{"formula": "monoclinic Cu₂HgSiTe₂Se₂", "sg": "C2", "xc": "r2SCAN with spin–orbit coupling", "remark": "The undoped crystal's own electrons and holes change the coefficient by 10 μV/K or more up to 10¹⁹ per cm³ at 600 K and up to 10²⁰ at 900 K, and the second set's often at heavier doping and lower temperature too. Those values, of which some even have their sign reversed, hang on the gap, and on giving electrons and holes the same relaxation time. r2SCAN usually makes a gap too narrow. HSE06 gives these bands a gap of 0.76 eV", "intrinsic Seebeck coefficient at 300 K with DOS scattering [uV/K]": -318, "intrinsic Seebeck coefficient at 600 K with DOS scattering [uV/K]": -166, "intrinsic Seebeck coefficient at 900 K with DOS scattering [uV/K]": -120}
{"formula": "hexagonal antiperovskite Ba₃BiN", "xc": "r2SCAN with spin–orbit coupling", "remark": "The undoped crystal's own electrons and holes change the coefficient by 10 μV/K or more up to 10¹⁸ per cm³ at 900 K, and the second set's often at heavier doping and lower temperature too. Those values hang on the gap, and on giving electrons and holes the same relaxation time. r2SCAN usually makes a gap too narrow. HSE06 gives these bands a gap of 0.99 eV", "intrinsic Seebeck coefficient at 600 K with DOS scattering [uV/K]": 437, "intrinsic Seebeck coefficient at 900 K with DOS scattering [uV/K]": 306}
{"formula": "orthorhombic CaBi₂O₄", "sg": "Imma", "xc": "r2SCAN with spin–orbit coupling", "intrinsic Seebeck coefficient at 900 K with DOS scattering [uV/K]": -324}
{"formula": "Th3P4-type Th₃Sb₄", "xc": "r2SCAN with spin–orbit coupling", "remark": "The undoped crystal's own electrons and holes change the coefficient by 10 μV/K or more up to 10¹⁹ per cm³ at 300 K, up to 10²⁰ at 600 K and up to 10²⁰ at 900 K, and the second set's often at heavier doping and lower temperature too. Those values hang on the gap, and on giving electrons and holes the same relaxation time. r2SCAN usually makes a gap too narrow. HSE06 gives these bands a gap of 0.07 eV", "intrinsic Seebeck coefficient at 300 K with DOS scattering [uV/K]": -177, "intrinsic Seebeck coefficient at 600 K with DOS scattering [uV/K]": -122, "intrinsic Seebeck coefficient at 900 K with DOS scattering [uV/K]": -88}
{"formula": "monoclinic Pt₂SeS₃", "sg": "C2/m", "xc": "r2SCAN with spin–orbit coupling", "remark": "The undoped crystal's own electrons and holes change the coefficient by 10 μV/K or more up to 10¹⁹ per cm³ at 900 K, and the second set's often at heavier doping and lower temperature too. Those values, of which some even have their sign reversed, hang on the gap, and on giving electrons and holes the same relaxation time. r2SCAN usually makes a gap too narrow. HSE06 gives these bands a gap of 1.45 eV", "intrinsic Seebeck coefficient at 600 K with DOS scattering [uV/K]": -690, "intrinsic Seebeck coefficient at 900 K with DOS scattering [uV/K]": -451}
{"formula": "rock-salt YN", "sg": "Fm3̄m", "xc": "r2SCAN with spin–orbit coupling", "remark": "The undoped crystal's own electrons and holes change the coefficient by 10 μV/K or more up to 10¹⁸ per cm³ at 600 K and up to 10¹⁹ at 900 K, and the second set's often at heavier doping and lower temperature too. Those values, of which some even have their sign reversed, hang on the gap, and on giving electrons and holes the same relaxation time. r2SCAN usually makes a gap too narrow. HSE06 gives these bands a gap of 1.07 eV", "intrinsic Seebeck coefficient at 300 K with DOS scattering [uV/K]": -716, "intrinsic Seebeck coefficient at 600 K with DOS scattering [uV/K]": -415, "intrinsic Seebeck coefficient at 900 K with DOS scattering [uV/K]": -306}
{"formula": "arsenopyrite-type RuSbTe", "sg": "P21/c", "xc": "r2SCAN with spin–orbit coupling", "remark": "The undoped crystal's own electrons and holes change the coefficient by 10 μV/K or more up to 10¹⁸ per cm³ at 600 K and up to 10¹⁹ at 900 K, and the second set's often at heavier doping and lower temperature too. Those values hang on the gap, and on giving electrons and holes the same relaxation time. r2SCAN usually makes a gap too narrow. HSE06 gives these bands a gap of 1.05 eV", "intrinsic Seebeck coefficient at 600 K with DOS scattering [uV/K]": 434, "intrinsic Seebeck coefficient at 900 K with DOS scattering [uV/K]": 273}
{"formula": "orthorhombic Ag₂GeS₃", "sg": "Imm2", "xc": "r2SCAN with spin–orbit coupling", "remark": "The undoped crystal's own electrons and holes change the coefficient by 10 μV/K or more up to 10¹⁹ per cm³ at 300 K, up to 10²⁰ at 600 K and up to 10²⁰ at 900 K, and the second set's often at heavier doping and lower temperature too. Those values, of which some even have their sign reversed, hang on the gap, and on giving electrons and holes the same relaxation time. r2SCAN usually makes a gap too narrow. HSE06 gives these bands a gap of 0.80 eV", "intrinsic Seebeck coefficient at 300 K with DOS scattering [uV/K]": -256, "intrinsic Seebeck coefficient at 600 K with DOS scattering [uV/K]": -141, "intrinsic Seebeck coefficient at 900 K with DOS scattering [uV/K]": -105}